Simulation summary

## Hf2Zr2SeS4Te3 (Pm)
r2SCAN+D3(BJ) results
cell volume V: 315.5 Å³
number of atoms in the cell: 12
volume per atom: 26.29 Å³

## Cs2Ag2La2BrCl9 (C2)
r2SCAN meta-GGA results
conventional cell volume: 936.0 Å³
number of formula units Z: 2
volume per atom: 29.25 Å³

## cubic Cu$_3$SbS$_4$ (P$\bar{4}$3m, No. 215)
DFT (PBEsol) results
conventional cell volume: 151.7 Å³
number of atoms in the cell: 8

## tetragonal Nd$_2$O$_2$Te (I4/mmm, No. 139)
r2SCAN meta-GGA results
volume of the conventional unit cell (10 atoms): 213.3 Å³

## cubic NbPtIr$_4$ (F$\bar{4}$3m, No. 216)
HSE06 hybrid DFT results
conventional cell volume (Z = 4): 372.1 Å³
volume per atom: 15.50 Å³

## Na2Zn4W4SiO16F6 (C2/m)
r2SCANh results
volume of the unit cell: 766.3 Å³
number of atoms in the cell: 66
volume per atom: 11.61 Å³

## hexagonal TiCuAl (P6$_3$/mmc, No. 194)
vdW-DF3-opt1 results
unit cell volume: 85.88 Å³
number of atoms in the cell: 6

## wurtzite InAs (P63mc)
PET-MAD-S 1.6 (machine-learned potential) results
unit cell volume (Z = 2): 113.7 Å³
volume per atom: 28.41 Å³

## Rh5Ga2As (Pbam)
r2SCAN meta-GGA results
unit cell volume: 223.0 Å³
number of atoms in the cell: 16
volume per atom: 13.94 Å³

## triclinic ordered PtS$_{0.5}$Se$_{1.5}$ (P$\bar{1}$, No. 2)
PBE+D3(BJ) results
conventional cell volume (12 atoms): 230.6 Å³
volume per atom: 19.22 Å³

## rhombohedral ordered Sn$_{0.125}$Ge$_{0.625}$Si$_{0.25}$ (R3m, No. 160)
WC results
volume of the conventional unit cell (hexagonal axes): 578.0 Å³
number of atoms in the cell: 24
volume per atom: 24.08 Å³

## trigonal PbGe$_7$ (P3m1, No. 156)
DFT (PBE) results
volume of the unit cell (8 atoms): 208.8 Å³
volume per atom: 26.11 Å³

## tetragonal ordered ScAuSn$_{0.5}$Ge$_{0.5}$ (P$\bar{4}$m2, No. 115)
PET-OMat-S (machine-learned potential) results
unit cell volume (6 atoms): 131.4 Å³

## KNaSbNbO6 (Pmmm)
SevenNet-l3i5 (machine-learned potential) results
unit-cell volume: 128.9 Å³
number of atoms in the cell: 10

## body-centered cubic V
EAM (force field) results
volume of the conventional unit cell: 27.82 Å³
number of atoms in the cell: 2

## trigonal Sc$_3$Te$_2$Se (P$\bar{3}$m1, No. 164)
DFT-LDA results
unit cell volume: 133.3 Å³
number of atoms in the cell: 6

## Ni3Pt6AuB (Cmcm)
r2SCAN meta-GGA results
volume of the conventional unit cell: 611.2 Å³
number of atoms in the cell: 44

## monoclinic CdZn$_3$Se$_2$STe (Cm, No. 8)
HSE06 hybrid DFT results
volume of the conventional unit cell: 400.6 Å³
number of formula units Z: 2
volume per atom: 25.04 Å³

## tetragonal Ba$_2$AgTl$_4$Al$_3$ (P$\bar{4}$m2, No. 115)
DFT (PBEsol) results
unit cell volume: 266.0 Å³
number of atoms in the cell: 10

## 3C-GeC
SevenNet-0 (machine-learned potential) results
cell volume V: 97.40 Å³
number of formula units Z: 4

## trigonal ordered Zr$_{0.5}$Ti$_{0.5}$C (P$\bar{3}$m1, No. 164)
PET-OMat-S (machine-learned potential) results
conventional cell volume: 93.13 Å³
number of atoms in the cell: 8

## hexagonal CaZnSi (P6$_3$/mmc, No. 194)
r2SCAN meta-GGA results
unit cell volume (Z = 2): 126.2 Å³

## tetragonal MnAs$_2$O$_4$ (P4$_2$/mbc, No. 135)
HSEsol results
cell volume (Z = 4): 411.9 Å³

## hexagonal ordered Mg$_{0.75}$Cd$_{0.25}$O (P$\bar{6}$m2, No. 187)
revTPSS results
unit cell volume: 101.0 Å³
number of atoms in the cell: 8